compound, theory, remark, result
1L PtTe2/Cu(110) interface, r²SCAN+rVV10, -, unrelaxed W_sep 1.34 J/m²; equilibrium interlayer distance d_eq 2.40 angstrom; contact work function 4.48 eV
1L BiOCl/Sn(101) interface, r²SCAN+rVV10, -, unrelaxed W_sep 0.266 J/m²; equilibrium interlayer distance d_eq 3.226 angstrom; contact work function 4.186 eV; vacuum level with the sheet relative to that without it 0.225 eV
1L MoSi2N4/IrTe2 interface, r²SCAN+rVV10, -, unrelaxed W_sep 0.286 J/m²; equilibrium interlayer distance d_eq 3.524 angstrom; contact work function 5.111 eV; vacuum level with the sheet relative to that without it -0.257 eV
monolayer GaS on Pd(100), r²SCAN+rVV10, -, unrelaxed W_sep 1.316 J/m²; equilibrium interlayer distance d_eq 2.117 angstrom; contact work function 5.162 eV; vacuum level with the sheet relative to that without it -0.471 eV
monolayer GaSe on RuO2(110), r²SCAN+rVV10, -, unrelaxed W_sep 0.357 J/m²; equilibrium interlayer distance d_eq 2.342 angstrom; contact work function 5.461 eV; vacuum level with the sheet relative to that without it -0.080 eV
1L PbI2/Rh(100) interface, r²SCAN+rVV10, the sheet didn't stay whole, unrelaxed W_sep 1.987 J/m²; equilibrium interlayer distance d_eq 2.347 angstrom; contact work function 5.197 eV; vacuum level with the sheet relative to that without it 0.026 eV
1L antimonene/TaC(100) interface, r²SCAN+rVV10, -, unrelaxed W_sep 0.980 J/m²; equilibrium interlayer distance d_eq 2.953 angstrom; contact work function 3.656 eV
1L h-BN/PdBi2 interface, r²SCAN+rVV10, -, unrelaxed W_sep 0.283 J/m²; equilibrium interlayer distance d_eq 3.702 angstrom; contact work function 3.823 eV; vacuum level with the sheet relative to that without it -0.334 eV
1L ZrSe2/W(111) interface, r²SCAN+rVV10, -, unrelaxed W_sep 2.201 J/m²; equilibrium interlayer distance d_eq 1.856 angstrom; contact work function 4.202 eV; vacuum level with the sheet relative to that without it 0.884 eV
1L SnS/AuAl2(111) interface, r²SCAN+rVV10, the sheet didn't stay whole, unrelaxed W_sep 1.213 J/m²; equilibrium interlayer distance d_eq 2.417 angstrom; contact work function 4.445 eV
monolayer MoSi2N4 on NiSi2(111), r²SCAN+rVV10, -, unrelaxed W_sep 0.318 J/m²; equilibrium interlayer distance d_eq 3.348 angstrom; contact work function 4.660 eV; vacuum level with the sheet relative to that without it -0.307 eV
1L ZrNCl/Sc(0001) interface, r²SCAN+rVV10, the sheet didn't stay whole, unrelaxed W_sep 1.934 J/m²; equilibrium interlayer distance d_eq 2.302 angstrom; contact work function 3.683 eV; vacuum level with the sheet relative to that without it 0.602 eV
1L HfS2/Ti2CCl2 interface, r²SCAN+rVV10, -, unrelaxed W_sep 0.240 J/m²; equilibrium interlayer distance d_eq 3.313 angstrom; contact work function 4.638 eV; vacuum level with the sheet relative to that without it 0.502 eV
1L α-In2Se3 (tetrahedral In down)/VS2 interface, r²SCAN+rVV10, -, unrelaxed W_sep 0.260 J/m²; equilibrium interlayer distance d_eq 3.33 angstrom; contact work function 5.68 eV; vacuum level with the sheet relative to that without it 0.941 eV
1L WSe2/Ag(100) interface, r²SCAN+rVV10, -, unrelaxed W_sep 0.707 J/m²; equilibrium interlayer distance d_eq 2.767 angstrom; contact work function 4.354 eV
1L PtSe2/Zn(0001) interface, r²SCAN+rVV10, -, unrelaxed W_sep 0.572 J/m²; equilibrium interlayer distance d_eq 2.93 angstrom; contact work function 4.28 eV; vacuum level with the sheet relative to that without it 0.405 eV
1L PbI2/Ru(0001) interface, r²SCAN+rVV10, -, unrelaxed W_sep 0.598 J/m²; equilibrium interlayer distance d_eq 2.866 angstrom; contact work function 5.220 eV; vacuum level with the sheet relative to that without it -1.048 eV
1L GaSe/Pt3Sn(111) interface, r²SCAN+rVV10, -, unrelaxed W_sep 0.670 J/m²; equilibrium interlayer distance d_eq 2.673 angstrom; contact work function 5.246 eV; vacuum level with the sheet relative to that without it -0.984 eV
1L MoS2/Au(110) interface, r²SCAN+rVV10, -, unrelaxed W_sep 0.773 J/m²; equilibrium interlayer distance d_eq 2.47 angstrom; contact work function 5.03 eV; vacuum level with the sheet relative to that without it -0.319 eV
1L SnS2/TaC(100) interface, r²SCAN+rVV10, the sheet didn't stay whole, unrelaxed W_sep 1.53 J/m²; equilibrium interlayer distance d_eq 2.60 angstrom; contact work function 3.70 eV; vacuum level with the sheet relative to that without it 1.27 eV
monolayer PbI2 on Ta2Se, r²SCAN+rVV10, -, unrelaxed W_sep 0.236 J/m²; equilibrium interlayer distance d_eq 3.47 angstrom; contact work function 3.75 eV; vacuum level with the sheet relative to that without it 0.0549 eV
1L HfSe2/Tl(0001) interface, r²SCAN+rVV10, -, unrelaxed W_sep 0.536 J/m²; equilibrium interlayer distance d_eq 3.01 angstrom; contact work function 3.58 eV; vacuum level with the sheet relative to that without it 1.27 eV
1L PtSe2/Ag(110) interface, r²SCAN+rVV10, -, unrelaxed W_sep 0.900 J/m²; equilibrium interlayer distance d_eq 2.40 angstrom; contact work function 4.17 eV; vacuum level with the sheet relative to that without it 0.582 eV
1L InSe/Ag(111) interface, r²SCAN+rVV10, -, unrelaxed W_sep 0.587 J/m²; equilibrium interlayer distance d_eq 2.683 angstrom; contact work function 4.357 eV; vacuum level with the sheet relative to that without it -0.069 eV